HgSiAsH in P3m1 / rev-vdW-DF2 / unit cell volume 93.53 Å³ / number of atoms in the cell 4 / volume per atom 23.38 Å³
Zr$_3$RhGa$_3$Ge$_2$ in P$\bar{6}$2m / PBEsol / unit cell volume (9 atoms) 152.0 Å³
Li2AuCd2 in C2/m / r²SCAN / unit cell volume (Z = 2) 176.8 Å³
Hf$_2$N$_2$O in I4/mmm / LDA / unit cell volume 167.6 Å³ / number of formula units Z 2